We ran DFT-r2SCAN on B1 PbSe and found that its hole Fröhlich polaron binding energy is 9 meV and its electron Fröhlich polaron binding energy is 10 meV.
When AgSn$_{5}$As$_{4}$ (I4/mmm) is calculated with DFT-r2SCAN, the unscreened intraband plasma energy is 7.07 eV, the lowest of the three principal unscreened plasma energies is 4.39 eV, the energy of the lowest plasmon mode is 15.39 eV, the Q$_{LSP}$ (−ε′/ε″) at 633 nm is 0.53, the solar absorptance of an opaque sample is 23 % and the daylight transmittance of a 10 nm film is 11 %.
When LaTiOSe$_{2}$ (C2/m) is calculated with r2SCAN shifted to the HSE06 gap, the calculated offset of the absorption onset above the band gap is 0.48 eV, the direct absorption onset at α = 10 μm⁻¹ is 1.86 eV, the direct absorption coefficient at 589 nm is 12 per μm and the theoretical maximum power conversion efficiency of a 0.5 μm thick solar cell from direct absorption is 19.0 %.
We ran r2SCAN+U+rVV10 shifted to the HSE06 gap on Na2LiCrBr6 (R3) and found that its ordinary index n$_{o}$ at 589 nm (E ⊥ c) is 1.93 and its index of refraction along c at a wavelength of 589 nm is 1.91.